Simulation summary

With r²SCAN, we obtain for Ba3Ag4Ga2 (C2/m) a conventional cell volume (18 atoms) of 535.0 Å³.
Calculations on GeSi3O8 (Pmmm) with PET-OMAD-S (machine-learned potential) yield a conventional cell volume of 98.99 Å³, a number of formula units Z of 1 and a volume per atom of 8.249 Å³.